1. ZnHg4S2Se3 [Imm2, No. 44]: PET-OMat-S (machine-learned potential) unit cell volume 552.9 Å³, number of atoms in the cell 20
2. HgSn2SeTe2 [P-3m1, No. 164]: GGA-PBE volume of the unit cell (Z = 1) 178.7 Å³
3. Al7Ni3Yb6O24 [I-43d, No. 220]: r2SCAN meta-GGA volume of the conventional unit cell 1718 Å³, number of atoms in the cell 160
4. NbTa3C2 [C2/m]: r2SCAN meta-GGA unit-cell volume 333.7 Å³, number of formula units Z 4
5. Ru2GaV [P4/mmm, No. 123]: HSE12s cell volume V (Z = 1) 52.40 Å³
6. W3Ge2Si4 [I4/mmm, No. 139]: PET-OMAD-S (machine-learned potential) cell volume V 249.9 Å³, number of atoms in the cell 18, volume per atom 13.88 Å³
7. Al2Ga2InSb5 [I-4m2, No. 119]: HSE06 hybrid DFT volume of the conventional unit cell (20 atoms) 605.7 Å³
8. Ni2Ta [P6/mmm, No. 191]: r2SCAN meta-GGA volume of the unit cell (3 atoms) 38.61 Å³
9. InGeGaTe3 [Fmm2, No. 42]: r²SCAN+SOC cell volume (Z = 4) 677.4 Å³
10. AlScO3 [R3c, No. 161]: rigid-ion Morse (force field) unit-cell volume (hexagonal axes) 301.2 Å³, number of atoms in the cell 30, volume per atom 10.04 Å³
11. TiPb3O6 [Cmc2_1, No. 36]: r2SCAN meta-GGA unit-cell volume 619.2 Å³, number of formula units Z 4
12. ZnPb6Te7 [R-3m, No. 166]: GFN1-xTB (tight binding) cell volume (hexagonal axes) 1234 Å³, number of formula units Z 3